Calculated properties

Crystal & Space group & Method & Volume of the conventional unit cell (10 atoms) [Å³] \\
\hline
BaSrFe$_2$O$_6$ & P4/mmm & r2SCAN+U & 119.1 \\